Calculated properties

formula & symmetry & theory & remark & result \\
\hline
HfPtSn & F-43m & RPBE & - & unit cell volume (12 atoms) 265.6 Å³ \\
rhombohedral Mg4CdTe5 & R3m & LDA & - & unit cell volume (hexagonal axes) 995.3 Å³; number of formula units Z 3 \\
triclinic Bi12WMo3Te2O36 & P1 & r²SCAN & - & volume of the unit cell 733.3 Å³; number of formula units Z 1 \\
rhombohedral Ni3Pt & R-3m & PBEsol & - & unit cell volume (hexagonal axes) 142.6 Å³; number of formula units Z 3 \\
monoclinic VHgBr4 & C2/m & rVV10 & not the ground state & cell volume 338.8 Å³; number of atoms in the cell 12 \\
Co2Sn3 & P63/mmc & r²SCAN & - & volume of the unit cell 183.3 Å³; number of formula units Z 2; volume per atom 18.33 Å³ \\
cubic ruthenium(IV) oxide (RuO2) & Pa-3 & LDA & - & cell volume (12 atoms) 110.1 Å³ \\
tetragonal BaLi2Se2 & I4/mmm & r²SCAN & - & unit cell volume (Z = 2) 233.5 Å³ \\
monoclinic IrPt & C2/m & revTPSS & - & unit cell volume (Z = 12) 348.0 Å³ \\
MnS2 & Pmn21 & r2SCAN+rVV10 & - & conventional cell volume (12 atoms) 219.2 Å³ \\
tetragonal TiWC2 & P4/mmm & r²SCAN & - & conventional cell volume (Z = 1) 40.64 Å³ \\
tetragonal V4Fe5Ge & P4/mmm & PBEsol & - & cell volume V 114.2 Å³; number of formula units Z 1; volume per atom 11.42 Å³ \\
Ta2ReSe6 & Cm & PBE & - & conventional cell volume 434.2 Å³; number of formula units Z 2 \\
trigonal BaSr2MgSi2O8 & P-3m1 & CAM-B3LYP & - & unit cell volume (14 atoms) 184.3 Å³ \\
monoclinic Cs6ZnFeO5 & Cm & r2SCAN+U+rVV10 & - & volume of the unit cell (26 atoms) 651.3 Å³ \\
B1 lead selenide & - & r²SCAN & - & unit cell volume 235.9 Å³; number of formula units Z 4 \\
trigonal Sn6Ge5Si & P3m1 & r²SCAN & - & unit-cell volume 343.4 Å³; number of atoms in the cell 12; volume per atom 28.62 Å³ \\
fluorite-type nickel disilicide & - & GFN1-xTB (tight binding) & - & volume of the unit cell (12 atoms) 179.5 Å³ \\
tetragonal GeC3 & P-4m2 & LDA & - & conventional cell volume 33.03 Å³; number of formula units Z 1 \\
tetragonal Co4Ga3Ge & P4/mmm & HSE06 & doubtful & unit cell volume (8 atoms) 95.24 Å³ \\
spinel iron chromium sulfide & - & rev-vdW-DF2 & - & volume of the conventional unit cell 949.2 Å³; number of atoms in the cell 56; volume per atom 16.95 Å³ \\
tetragonal PtCoGeSi & P4mm & PET-OMat-S (machine-learned potential) & - & volume of the conventional unit cell 55.59 Å³; number of atoms in the cell 4; volume per atom 13.90 Å³ \\
hexagonal lead(II) chloride (PbCl2) & P6_3mc & r2SCAN+rVV10 & - & unit cell volume 168.1 Å³; number of formula units Z 2 \\
trigonal Ba3SrTa2O9 & P-3m1 & r2SCAN+D3(BJ)-ATM & - & volume of the unit cell 231.1 Å³; number of formula units Z 1 \\
cubic LaFeO3 & Pm-3m & r²SCAN & - & cell volume V 58.96 Å³; number of formula units Z 1; volume per atom 11.79 Å³ \\
rhombohedral MnInF6 & R-3m & r²SCAN & - & conventional cell volume (hexagonal axes, 24 atoms) 280.5 Å³; volume per atom 11.69 Å³ \\
ScRuGe & P-62m & PBEsol & - & volume of the unit cell 142.3 Å³; number of atoms in the cell 9 \\
tetragonal OsCoSn4 & I422 & r²SCAN & - & cell volume V 227.6 Å³; number of formula units Z 2 \\
rhombohedral Rb2K2BeP2 & R-3m & TM & - & unit cell volume (hexagonal axes, 21 atoms) 697.7 Å³; volume per atom 33.23 Å³ \\
monoclinic Ir2BiAsS2 & P2_1 & r²SCAN & - & volume of the unit cell (12 atoms) 217.5 Å³; volume per atom 18.13 Å³ \\
tetragonal Au2HgO4 & I4_1/a & r²SCAN & - & cell volume V (Z = 4) 372.6 Å³ \\
orthorhombic MgMnGa & Imma & r²SCAN & - & cell volume 201.4 Å³; number of formula units Z 4 \\